Computed values

MgNi4Cu (F-43m), neutral Cu-site vacancy (V_{Cu}), Cu-rich limit; r2SCAN (remark: ends as Ni on Cu's site beside a vacancy of Ni); E_f (unrelaxed): 1.39 eV; total magnetic moment change ΔM: 1.5 μ_B
FeSeO (P21/c), at 15 GPa; HSE06; calculated E_gap: 2.93 eV
SrMg2Sb2 (P-3m1), O on Sb's site; r2SCAN+rVV10 with HSE06 band edges; 0–0 transition energy for hole capture starting from charge state 0: 0.92 eV; relaxation energy for hole capture in charge state 0: 0.32 eV; average phonon energy for hole capture in charge state 0: 32 meV; lower bound on the electron–phonon coupling strength (Huang–Rhys S) for hole capture at defect charge 0: 10.0; classical activation energy for non-radiative capture of a hole by the defect with charge 0: 0.28 eV; luminescence band maximum for radiative capture of a hole by the defect with charge 0: 0.60 eV
Ba2HfO4 (Pbam); r2SCAN; K/μ: 2.39; v_l: 4.77 km/s; transverse sound velocity: 2.47 km/s; average speed of sound: 2.77 km/s; Debye temperature: 322 K; amorphous limit of the lattice thermal conductivity: 0.82 W/mK
Ba2CePtO6 (Fm-3m), for T = 300 K; r2SCAN; phonon thermal conductivity: 5.7 W/mK; phonon thermal conductivity of the isotopically pure crystal: 5.7 W/mK; lattice thermal conductivity including grain-boundary scattering (100 nm grains): 4.5 W/mK; thermal diffusivity α (lattice only): 2.5 mm²/s; heat capacity at constant volume (C_v): 2.29 MJ/(m³ K); heat-capacity-weighted anharmonic linewidth-to-frequency ratio in percent: 1.8
NaTa3O8 (P21/c), (21-2) surface; r2SCAN; γ_surf: 1.13 J/m2
Y3CrB7 (Cmcm); r2SCAN; shortest B–B bond length: 1.74 angstrom; distance between the nearest chromium and boron atoms: 2.28 angstrom; distance between the nearest yttrium and boron atoms: 2.63 angstrom
Nb6NiSn2 (P-62m); r2SCAN; optical dielectric constant (real part, 633 nm): 5.1; ε″(633 nm): 26
Ag5SnSb (P4/mmm); r2SCAN; average volume per atom: 20.8 Å³/atom
Sn2ZrS3Te3 (P3m1), -0.8% [11-20] uniaxial strain; rev-vdW-DF2; electronic density of states near the Fermi level (within about 0.2 eV): 0.364 states/eV per atom; strain energy E_s: 0.355 meV/atom; σ (uniaxial, tension positive): -0.500 GPa
TlBa2CuHgO5 (I4mm); HSE06; electronic dielectric constant: 6.93; index of refraction: 2.63; refractive index anisotropy (Δn): 0.173; R (below E_g): 0.202; clamped-ion polarisability: 28.0 Å³ per formula unit
Mn4ZnInC2 (P-6m2); r2SCAN; enthalpy of formation: -0.06 eV per atom
NiSn(BO3)2 (R-3); r2SCAN+U; rms atomic displacement of nickel per Cartesian direction at 0 K: 0.038 angstrom; rms atomic displacement of tin per Cartesian direction at 0 K: 0.030 angstrom; rms atomic displacement of boron per Cartesian direction at 0 K: 0.050 angstrom; rms atomic displacement of oxygen per Cartesian direction at 0 K: 0.052 angstrom
MoSTe (Cm), +1.5% uniaxial strain along [010]; r2SCAN+D3(BJ); longest Mo bond length in the first coordination shell: 2.727 angstrom; mean transverse normal strain: -0.341 %
CsUH2Cl8 (P-1); r2SCAN+rVV10; magnetic moment at the U site: 1.09 μ_B
Hf2W3Si4 (P2_1/c); r2SCAN; small-sphere absorption in water over the 400–700 nm range: 15 μm²/μm³; small-sphere absorption in water over the 700–1350 nm range: 4.9 μm²/μm³
Ta4Mo2Zn3Ga (Amm2); AM05 (remark: doubtful: it includes the strain energy of another functional's geometry); enthalpy of formation: -0.01 eV per atom
Pb8Zn(BO3)6 (R-3); r2SCAN; pressure coefficient of the band gap dE_g/dP: -109 meV/GPa; calculated change in band gap per unit volumetric strain: 5.20 eV; calculated dE_g^dir/d ln V: 4.33 eV; bulk modulus: 47.5 GPa
ScOF (Pnma); HSE06+BSE; E_b (lowest direct exciton): 1.159 eV; lowest dipole-allowed exciton energy: 5.943 eV; n_BSE(589 nm): 1.984
GaAs, P migration by the interstitial mechanism, zinc-blende, charge -1; RPA+ on HSE06's orbitals; migration energy for three-dimensional diffusion: 0.90 eV
RbNaS (P4/nmm), Na self-interstitial (Na_{i}), in the growth regime where the defect forms most readily; r2SCAN+rVV10 with HSE06 band edges; formation energy (charge +1, Fermi level at VBM): -1.53 eV; formation energy (charge 0, Fermi level at VBM): 1.86 eV
PdCr6S8 (R-3); r2SCAN; convex hull distance ΔE_hull: 149 meV/atom; cohesive energy (E_coh): 4.05 eV per atom; calculated density: 4.17 g/cm^3
Rb3CaNp2O9 (P3m1); r2SCAN+U; convex hull distance ΔE_hull: 58 meV/atom; calculated density: 6.28 g/cm^3
ZnNiCoO(PO4)2 (Pnma); r2SCAN+U; magnetic moment at the Ni site: -1.65 μ_B; magnetic moment at the Co site: 2.17 μ_B
LiTl3In2I6 (C2/m); r2SCAN+rVV10; V_zz at the Li nucleus: 0.043 ×10²¹ V/m²; η of the EFG at Li: 0.06; Li NQCC (absolute value): 0.042 MHz; highest Li NQR frequency: 0.021 MHz; V_zz at the In nucleus: 0.96 ×10²¹ V/m²; η of the EFG at In: 0.72
ZrGeO4(001) on HfGeO4(001); r2SCAN+rVV10 with HSE06 band edges; VBM of ZrGeO4 relative to HfGeO4: -0.0502 eV; CBM of ZrGeO4 relative to HfGeO4: -0.471 eV
CrPd3 (I4/mmm); r2SCAN+SOC; MCA constant: 0.65 MJ/m³; magneto-crystalline anisotropy energy E_MCA: 0.24 meV per magnetic atom
ordered Hf0.25Ti0.75O2 (P-1); HSE06; calculated E_gap: 4.06 eV
Ca4Pd3Au (P4/mmm); r2SCAN (remark: metallic, and in good metals electrons carry most of the heat); K/μ: 2.28; v_l: 3.86 km/s; transverse sound velocity: 2.03 km/s; average speed of sound: 2.27 km/s; Debye temperature: 241 K; amorphous limit of the lattice thermal conductivity: 0.56 W/mK
CsTl2MoBr6 (P2_1/c); r2SCAN+U+rVV10; band center ε_4d − E_VBM of occupied Mo states: -2.80 eV; per-atom electron population of the occupied Br(4p) states: 5.4; band center ε_4p − E_VBM of occupied Br states: -2.07 eV
RhPdPtSn (Pmmm); r2SCAN; per-atom electron population of the occupied Sn(5s) states: 1.4; tin 5s band centre (filled states only, Fermi level at zero): -7.75 eV; per-atom electron population of the occupied Sn(5p) states: 2.5; tin 5p band centre (filled states only, Fermi level at zero): -4.50 eV
Li(NH3)2Cl (C2/c); r2SCAN+rVV10; convex hull distance ΔE_hull: 21 meV/atom; cohesive energy (E_coh): 3.36 eV per atom; calculated density: 1.23 g/cm^3